Calculated properties

[HSEsol] tetragonal RhNi2Sn (P4/mmm, #123) (remark: another spin order may be lower): total spin moment = 1.15 μB per formula unit
[r²SCAN] TaNbO4 (P21): total magnetic moment = 0.00 μB per formula unit
[vdW-DF2] orthorhombic FeCoGe4 (Cmmm, #65): total magnetic moment = 0.39 μB per formula unit
[HSE12] monoclinic FeTaTe3 (P2_1/m, #11) (remark: other calculations of this phase find no net moment): net moment = 2.80 μB/formula unit